Crystal, Symmetry, Case, Functional, Remark, Result
AuGeSe, Pca21, -, r2SCAN meta-GGA, -, states at the Fermi level 0.47 per eV per atom
triclinic Mn3TiO6, "P1, no. 1", -, r2SCAN+U, -, nearest neighbours (Ti–O) 1.86 Å; nearest neighbours (Mn–O) 1.88 Å
C18H4Cl4N4S4, P-1, -, r2SCAN+rVV10, -, mean Bader charge (C) 0.23 e; mean Bader charge (H) 0.13 e; mean Bader charge (N) -1.26 e; mean Bader charge (S) 0.31 e; mean Bader charge (Cl) -0.21 e
triclinic SrAl2(P2O7)2, "P-1, no. 2", -, r2SCAN meta-GGA, -, "rms displacement at 298 K (Sr, a) 0.162 Å; rms displacement at 298 K (Sr, b) 0.084 Å; rms displacement at 298 K (Sr, c) 0.105 Å; rms displacement at 298 K (Al, a) 0.064 Å; rms displacement at 298 K (Al, b) 0.067 Å; rms displacement at 298 K (Al, c) 0.067 Å"
monoclinic Sr3Mn2PuO9, "C2/m, no. 12", -, r2SCAN+U, -, energy above hull 52 meV/atom; density 6.60 g/cm³; formation energy with spin-orbit coupling -2.840 eV/atom
rhombohedral Al2O3(0001) on a Li2S(111) substrate, -, -, r2SCAN+rVV10, -, work of separation 1.65 J/m²; shortest distance across 1.86 Å; interface dipole 0.58 eV
triclinic C6H6NO8PrS, "P-1, no. 2", -, r2SCAN+rVV10, -, shear modulus 19.9 GPa; Young's modulus 51.5 GPa; Poisson ratio 0.30; density 2.74 g/cm³; hydrostatic bulk modulus 38.9 GPa; universal anisotropy index 3.7
Ca2ThS4, Cmmm, -4.5% uniaxial strain along [001], r2SCAN+D3(BJ)-ATM, -, static dielectric constant 11
monoclinic Ni3S, "C2, no. 5", -, r2SCAN meta-GGA, -, field gradient Vzz (S) -2.25 ×10²¹ V/m²; field gradient's asymmetry (S) 0.17; quadrupole coupling size (S) 3.77 MHz; highest NQR line (S) 1.89 MHz
monoclinic Tl3PaPu2S6, "C2/m, no. 12", -, HSE06 hybrid DFT, -, calculated least direct gap 0.88 eV
orthorhombic Sr3Al2Ge2, "Immm, no. 71", Pd at infinite dilution, r2SCAN meta-GGA, it replaces Al; with a chemical potential of -0.41 eV for the replaced atom, heat of solution from its element -0.76 eV
orthorhombic C5H4N2O2, "Pnma, no. 62", -, HSE06 hybrid DFT, -, calculated least direct gap 4.02 eV; calculated band gap with spin-orbit coupling 3.94 eV
tetragonal SrLaFe2O5, "P4/mmm, no. 123", -, PET-OMat-S (machine-learned potential), without LO-TO splitting, highest zone-center phonon 504 cm-1
orthorhombic Zr2SeS2, "Immm, no. 71", -, r2SCAN meta-GGA, -, volume 22 Å³/atom
rhombohedral CsHoS2, "R-3m, no. 166", -, r2SCAN+rVV10, 4f levels left out, energy above hull 0.0 meV/atom; density 5.33 g/cm³
Hf0.9Zr0.1Se3, P21/m, random alloy, r2SCAN+rVV10, -, formation energy -1.2 eV/atom